* KSrF3 (space group Pmmn, No. 59): r2SCAN meta-GGA volume of the unit cell (10 atoms) 179.9 Å³
* BaSr3Zr2O8 (space group Amm2): GGA-PBEsol volume of the unit cell (28 atoms) 437.0 Å³, volume per atom 15.61 Å³
* Ca2Pt3O8 (space group R-3m, No. 166): r2SCAN meta-GGA volume of the unit cell (hexagonal axes) 515.2 Å³, number of atoms in the cell 39
* Co2PtNi9 (space group P4/mmm, No. 123): PET-OMat-S (machine-learned potential) volume of the unit cell 135.0 Å³, number of formula units Z 1, volume per atom 11.25 Å³
* SbSI (space group C2/m, No. 12): r2SCAN+D3(BJ) volume of the unit cell (Z = 4) 366.7 Å³, volume per atom 30.56 Å³
* PbZrO3 (space group P4mm, No. 99): GGA-PBEsol volume of the unit cell (Z = 1) 71.65 Å³
* BaGa5Si3 (space group Pmm2, No. 25): r2SCAN meta-GGA volume of the unit cell 390.2 Å³, number of atoms in the cell 18, volume per atom 21.68 Å³
* VB (space group I4_1/amd, No. 141): rSCAN volume of the unit cell (Z = 8) 143.6 Å³
* SrPdCl6 (space group R-3, No. 148): r2SCAN meta-GGA volume of the unit cell (hexagonal axes) 623.4 Å³, number of atoms in the cell 24
* AlAsO4 (space group P3121): GGA-PBEsol volume of the unit cell 250.1 Å³, number of formula units Z 3, volume per atom 13.90 Å³
* Ca2CdSbBi (space group Cmc2_1, No. 36): WC volume of the unit cell (Z = 4) 580.9 Å³
* Ni2Mn3O6 (space group C2, No. 5): r2SCAN+U volume of the unit cell (22 atoms) 232.3 Å³
* Sn2GeSi9 (space group P3m1, No. 156): r2SCAN meta-GGA volume of the unit cell 270.0 Å³, number of atoms in the cell 12, volume per atom 22.50 Å³
* TiMoCoNi (space group F-43m, No. 216): EAM (force field) volume of the unit cell 226.1 Å³, number of formula units Z 4, volume per atom 14.13 Å³
* BiTiO3 (space group Pm-3m, No. 221): GGA-PBEsol volume of the unit cell 60.46 Å³, number of atoms in the cell 5, volume per atom 12.09 Å³
* Pb2VO4 (space group I4/mmm, No. 139): GGA-PBEsol volume of the unit cell 186.3 Å³, number of formula units Z 2